DFT results

Formula	Space group	Functional	Result
Cu2Ga2TeSe3	C2	DFT (r2SCAN)	second-order elastic constant C44 42.0 GPa; second-order elastic constant C55 27.9 GPa; second-order elastic constant C66 42.1 GPa; second-order elastic constant C15 -11.5 GPa; second-order elastic constant C25 0.5 GPa; second-order elastic constant C35 11.1 GPa
Zr2CuN	Cmcm	DFT (r2SCAN)	second-order elastic constant C44 80.4 GPa; second-order elastic constant C55 92.0 GPa; second-order elastic constant C66 33.6 GPa
Hf3SiC2	P63/mmc	DFT (r2SCAN)	second-order elastic constant C11 362 GPa; second-order elastic constant C12 93.0 GPa; second-order elastic constant C13 112 GPa; second-order elastic constant C33 348 GPa; second-order elastic constant C44 152 GPa
Ca2Cu3AuGe4	No. 115	DFT (r2SCAN)	second-order elastic constant C11 123 GPa; second-order elastic constant C12 52.8 GPa; second-order elastic constant C13 75.7 GPa; second-order elastic constant C33 139 GPa; second-order elastic constant C44 27.3 GPa; second-order elastic constant C66 30.2 GPa
Sr2Ca3Ga4	No. 14	DFT (r2SCAN)	second-order elastic constant C11 54.3 GPa; second-order elastic constant C12 24.8 GPa; second-order elastic constant C13 24.1 GPa; second-order elastic constant C22 47.9 GPa; second-order elastic constant C23 24.2 GPa; second-order elastic constant C33 30.8 GPa
ZnBe2Te3	Cc	DFT (r2SCAN)	second-order elastic constant C11 109 GPa; second-order elastic constant C12 32.7 GPa; second-order elastic constant C13 25.7 GPa; second-order elastic constant C22 110 GPa; second-order elastic constant C23 25.8 GPa; second-order elastic constant C33 115 GPa
PrPdSb2	No. 129	r²SCAN+rVV10	second-order elastic constant C11 124 GPa; second-order elastic constant C12 49.6 GPa; second-order elastic constant C13 54.6 GPa; second-order elastic constant C33 107 GPa; second-order elastic constant C44 33.2 GPa; second-order elastic constant C66 36.4 GPa
Zr3C	No. 166	DFT (r2SCAN)	second-order elastic constant C11 245 GPa; second-order elastic constant C12 69.4 GPa; second-order elastic constant C13 55.4 GPa; second-order elastic constant C33 188 GPa; second-order elastic constant C44 19.2 GPa; second-order elastic constant C14 8.2 GPa